First-principles data

| Crystal | Symmetry | Method | net magnetization [Bohr magnetons per atom] |
|---|---|---|---|
| monoclinic TlSrPbTaO₆ | P2₁ | r2SCAN meta-GGA | 0.00 |
| trigonal CsNa₃Th₂F₁₂ | P3̄ | r2SCAN meta-GGA | 0.00 |